| crystal | space group | case | functional | remark | result |
|---|---|---|---|---|---|
| Ba$_{2}$BiSnS$_{5}$ | #36 | - | HSE06 | - | calculated band gap with spin-orbit coupling 0.00 eV |
| Y$_{3}$MgPt$_{12}$ | #123 | - | r²SCAN | - | calculated band gap with spin-orbit coupling 0.00 eV |
| SrMgSbBr | #166 | - | HSE06 | - | calculated least direct gap 2.51 eV; calculated band gap with spin-orbit coupling 1.84 eV; calculated least direct gap with spin-orbit coupling 2.30 eV |
| Cs$_{5}$OsO$_{6}$ | #12 | - | r²SCAN | - | energy above hull 2 meV/atom; cohesive energy 3.85 eV/atom; density 5.99 g/cm³; formation energy with spin-orbit coupling -1.471 eV/atom |
| Ba$_{3}$P$_{2}$O$_{2}$S$_{6}$ | #164 | - | WC | doubtful: it includes the strain energy of another functional's geometry | formation energy -1.68 eV per atom |
| Cu$_{2}$STe | #115 | - | r²SCAN | - | lattice constant a 3.810 Å; lattice constant c 5.689 Å; density 5.765 g/cm³; mean distance to the nearest neighbour 2.308 Å; shortest distance from S to its first shell of neighbours 2.228 Å; longest distance from S to its first shell of neighbours 2.228 Å |
| LaPd$_{2}$VO$_{6}$ | #132 | - | r²SCAN | - | volume 12.9 Å³ per atom |
| CsV3F9 | P6/mmm | - | r2SCAN+U | - | resistivity times mean free path along worst axis 186 ×10⁻¹⁶ Ω m²; spin polarisation of current 100 % |
| NaIrCl4 | C2/m | - | r2SCAN+rVV10 shifted to the HSE06 gap | - | onset of direct absorption at 1 per μm 3.35 eV; calculated onset above band gap 0.31 eV; onset of direct absorption at 10 per μm 3.54 eV; direct absorption at 589 nm 0.00 per μm; efficiency of an ideal solar cell 0.5 μm thick by direct absorption 1.7 % |
| Zr4Ru3Cu | Pmmm | - | r²SCAN | - | plasma frequency 4.35 eV; rms Fermi velocity 5.03 ×10⁵ m/s; resistivity times mean free path 14.2 ×10⁻¹⁶ Ω m²; lowest plasma frequency 3.50 eV; highest plasma frequency 4.76 eV; resistivity times mean free path along best axis 11.9 ×10⁻¹⁶ Ω m² |
| c-BN(001) covered by HfSi | - | - | r2SCAN with HSE06 band edges | this method failed its lab check | electron barrier 3.39 eV; hole barrier 2.39 eV |
| NbCo$_{3}$Al$_{2}$ | #123 | - | r²SCAN | - | net magnetic moment 0.00 μB per atom |
| CaAu$_{3}$InAl | #15 | - | r²SCAN | - | interband ε2 (0.5 eV) 97; interband ε2 (0.75 eV) 69; interband ε2 (1 eV) 48; interband ε2 (1.25 eV) 40; interband ε2 (1.5 eV) 30; interband ε2 (2 eV) 18 |
| ScZr$_{2}$Pd$_{3}$ | #123 | - | r²SCAN | - | colour CIELAB (L*) 78; colour CIELAB (a*) 8; colour CIELAB (b*) 32; colour CIELAB (C*) 33 |
| Ag$_{8}$Al | #139 | -1.5% (110) biaxial strain | r²SCAN | without LO-TO splitting | highest zone-center phonon frequency 202 cm⁻¹ |
| Sr$_{2}$YLuAg$_{2}$Se$_{6}$ | #8 | - | r²SCAN | without LO-TO splitting | highest zone-center phonon frequency 200 cm⁻¹ |
| Zn$_{3}$BeS$_{4}$ | #215 | - | r2SCAN with spin–orbit coupling | - | r2SCAN gap with the coupling 3.37 eV |
| SrAu$_{2}$BiSb | #11 | - | r2SCAN+rVV10 | - | colour CIELAB (L*) 75; colour CIELAB (a*) 1; colour CIELAB (b*) -1; colour CIELAB (C*) 2 |
| Mn$_{2}$FeAl | #47 | - | r²SCAN | - | shear modulus 63.4 GPa; Young's modulus 156 GPa; Poisson ratio 0.23; density 6.02 g/cm³; hydrostatic bulk modulus 95.0 GPa; universal anisotropy index 3.4 |
| CaMn$_{4}$Ga$_{8}$ | #139 | - | r²SCAN | metallic, and in good metals electrons carry most of the heat | bulk over shear modulus 1.49; longitudinal sound speed 4.51 km/s; transverse sound speed 2.69 km/s; mean sound speed 2.98 km/s; Debye temperature 350 K; minimum lattice thermal conductivity 0.86 W/(m K) |
| Ga2GeSe | I-42d | interstitial Se | r2SCAN with HSE06 band edges | - | zero phonon line (electron capture at charge +2) 0.74 eV; relaxation energy (electron capture at charge +2) 0.70 eV |
| BaGa$_{2}$As$_{2}$O$_{7}$ | #155 | - | r²SCAN | signs depend on the cell's orientation | ions' part of the Pockels coefficient (r11) 1.32 pm/V; ions' part of the Pockels coefficient (r41) -0.28 pm/V |
| La$_{4}$PN$_{2}$ | #63 | - | r²SCAN | - | net magnetic moment 0.06 μB per atom |
| Bi$_{2}$CoPdO$_{6}$ | #14 | - | r2SCAN+U | - | field gradient Vzz (Bi) 6.62 ×10²¹ V/m²; field gradient's asymmetry (Bi) 0.81; quadrupole coupling size (Bi) 67.6 MHz; highest NQR line (Bi) 10.6 MHz; field gradient Vzz (Co) 9.28 ×10²¹ V/m²; field gradient's asymmetry (Co) 0.29 |
| FeRh2Sn | I4/mmm | - | revTPSS | not the ground state | density of states within about 0.4 eV of the Fermi level 0.943 states/eV per atom; largest spin moment on one atom 3.130 μB |
| Bi₃AlPd₁₂ | P4/mmm | - | r²SCAN | - | mean Bader charge (Pd) -0.31 e; mean Bader charge (Al) 1.67 e; mean Bader charge (Bi) 0.67 e |
| AgCd2InS4 | I-42m | - | HSE06 | - | calculated least direct gap 1.76 eV; calculated band gap with spin-orbit coupling 1.75 eV |
| Al$_{3}$InAs$_{4}$ | #215 | at 1.5 GPa | PBEsol | - | lowest optical phonon at the zone centre (negative if imaginary) 62.48 cm⁻¹; mean electronic relative permittivity 10.38; long-wavelength refractive index (mean over directions) 3.222; birefringence (extraordinary less ordinary index) 0.000 |
| SbW electrode on a-HfO$_{2}$ | - | - | r²SCAN | a learned potential made the glass; this method failed a lab check: effective work function on HfO₂ | effective work function 4.47 eV |
| C$_{3}$H$_{11}$Br$_{3}$InNSi | #14 | - | r2SCAN+rVV10 | - | formation energy -0.45 eV per atom |
| RbZn(HSeO3)2Cl | P2/c | H vacancy | r2SCAN with HSE06 band edges | further charges may be stable | unpaired electrons (charge 0) 1; unpaired electrons (charge -1) 0.00 |
| L12 TiCo3 | Pm-3m | -3.6% biaxial strain in the (111) plane, other dimensions held | PBEsol | doubtful: the cells may be in different spin or electronic states, so their differences needn't come from the stated change | lowest optical phonon at the zone centre (negative if imaginary) 212.9 cm⁻¹ |